Computed values

| Compound | Symmetry | Method | Theoretical least direct gap [eV] |
|---|---|---|---|
| LiPb$_{2}$CeS$_{4}$ (lithium lead cerium sulfide) | P2/m, no. 10 | HSE06 | 2.20 |